Calculated properties

- monoclinic AsSe2 (C2/m): HSE06 + SOC undoped Seebeck coefficient (best conducting, 600 K) 80 μV/K, undoped Seebeck coefficient (best conducting, 900 K) 52 μV/K, undoped Seebeck coefficient (second, 600 K) 151 μV/K, undoped Seebeck coefficient (second, 900 K) 128 μV/K, undoped Seebeck coefficient (third, 600 K) -971 μV/K, undoped Seebeck coefficient (third, 900 K) -652 μV/K
- Ti2CrPt (Fm-3m): r2SCAN elastic constant (C11) 364 GPa, elastic constant (C12) 120 GPa, elastic constant (C44) 60.8 GPa
- trigonal Hg2KCs3F9 (P-3m1): r2SCAN Curie temperature 112 K, mean field temperature 298 K, Curie Weiss temperature 264 K
- trigonal IrGaAcO6 (P312): r2SCAN (remark: has imaginary modes) most imaginary phonon frequency -16 cm-1, highest phonon frequency 736 cm-1
- DySI (Pmmn): r2SCAN+rVV10 rms displacement along one axis at 298 K (Dy) 0.107 Å, rms displacement along one axis at 298 K (S) 0.109 Å, rms displacement along one axis at 298 K (I) 0.165 Å
- rhombohedral NbScMg2O6 (R3): HSE06 computed smallest direct gap 5.542 eV
- YFe6Ga6 (Immm): r2SCAN rms displacement along one axis at 298 K (Y) 0.077 Å, rms displacement along one axis at 298 K (Fe) 0.066 Å, rms displacement along one axis at 298 K (Ga) 0.081 Å
- monoclinic Ba2N2F (C2/c): r2SCAN (remark: without LO-TO splitting) highest zone-center phonon frequency 1315 cm-1
- film of orthorhombic Cs2S (100) on cubic Mg2Sn (110): r2SCAN+rVV10 with HSE06 band edges valence offset (film less substrate) -0.12 eV, conduction offset (film less substrate) 3.05 eV
- monoclinic LiNH11B3 (Cc), mobile holes (h⁺): r2SCAN + SOC (remark: The holes are so heavy that they may hop rather than move in bands, which the calculation assumes) highest power factor over relaxation time (300 K) 10 ×10¹⁰ W/(m K² s), highest power factor over relaxation time (600 K) 10 ×10¹⁰ W/(m K² s), highest power factor over relaxation time (900 K) 11 ×10¹⁰ W/(m K² s)
- orthorhombic TaScLa2O7 (Imma): r2SCAN energy above hull 0.0 meV/atom, cohesive energy 7.28 eV/atom, density 6.73 g/cm³, formation energy with spin-orbit coupling -3.665 eV/atom
- monoclinic Sb2Se (P21/m): r2SCAN+rVV10 computed band gap 0.00 eV
- orthorhombic MnB4 (010) surface (Pnnm), t_film = 16.0 Å: PBEsol+DMFT largest lasting moment of a d shell in the paramagnet 0.461 μB, largest instantaneous moment of a d shell 1.941 μB, mass enhancement of the quasiparticles 1.731
- hexagonal MoW3Te6Se2 (P-6m2): r2SCAN+rVV10 hole mass (in the ab plane) 0.54 m_e, hole mass (along c) 13 m_e
- triclinic C12H18BBrN3P (P-1): r2SCAN+rVV10 nearest neighbours (C–H) 1.08 Å, nearest neighbours (H–B) 1.21 Å, nearest neighbours (N–N) 1.29 Å, nearest neighbours (C–N) 1.35 Å, nearest neighbours (C–C) 1.38 Å, nearest neighbours (C–P) 1.79 Å
- HgZn3O4 (Pmn21), (010) surface: r2SCAN surface energy 0.80 J/m2
- tetragonal SnAu2Pd5 (I4/mmm): r2SCAN shear modulus 48.4 GPa, Young's modulus 132 GPa, Poisson ratio 0.37, density 13.5 g/cm³, hydrostatic bulk modulus 168 GPa, universal anisotropy index 1.6
- rhombohedral InTi2N (R3m): r2SCAN shear modulus 98.0 GPa, Young's modulus 242 GPa, Poisson ratio 0.23, density 6.51 g/cm³, hydrostatic bulk modulus 151 GPa, universal anisotropy index 0.09; vs expt.: InTi2N (P63/mmc): density 6.54 g/cm³ (theoretical density from lattice parameters)
- orthorhombic Bi2Mg (Cmcm): r2SCAN+rVV10 states at the Fermi level per eV per atom of its element (Bi 6s) 0.018, states at the Fermi level per eV per atom of its element (Bi 6p) 0.52
- orthorhombic Mo4YN5 (Pmma): r2SCAN formation energy -0.85 eV/atom
- tetragonal Ga2ZnIr4Sc (P4/mmm): r2SCAN states at the Fermi level per eV per atom of its element (Sc 3d) 0.13, states at the Fermi level per eV per atom of its element (Ir 5d) 0.20, states at the Fermi level per eV per atom of its element (Zn 3d) 0.016, states at the Fermi level per eV per atom of its element (Ga 4s) 0.019, states at the Fermi level per eV per atom of its element (Ga 4p) 0.076
- KAuSe2 (P4/mbm): r2SCAN+rVV10 bulk over shear modulus 1.99, longitudinal sound speed 2.78 km/s, transverse sound speed 1.52 km/s, mean sound speed 1.70 km/s, Debye temperature 169 K, minimum lattice thermal conductivity 0.36 W/(m K)
- cubic MgRbBO3 (P213): r2SCAN energy above hull 0.0 meV/atom, cohesive energy 5.48 eV/atom, density 3.36 g/cm³
- Rb2Mg5As4 (Cmcm), C on As's site, site 8g at 0.16 0.75 0.25: r2SCAN+rVV10 with HSE06 band edges (remark: further charges may be stable) transition level above valence band (0/-1) 0.69 eV, transition level below conduction band (0/-1) 1.41 eV